First-principles data

Compound & Symmetry & Functional & Mean ε2 over 800–2500 nm (interband only, no Drude term) \\
\hline
tetragonal TiPd$_{4}$In$_{3}$ & No. 123 & r²SCAN & 26 \\